{"formula": "orthorhombic CuVO4", "sg": "Imma, no. 74", "xc": "r2SCAN+U+rVV10", "shear modulus G [GPa]": 49, "tensile modulus [GPa]": 127}